Computed values

Calculations on orthorhombic GaAl3P4 [Amm2, no. 38] with PBEsol+D3(BJ) yield an E_mix (ref. AlP and GaP, both P42/mnm) of 2.669 meV per atom.